- RbLa2F7 (P-1): DFT (PBE) crystal density 3.96 g cm⁻³, cohesive energy 5.55 eV per atom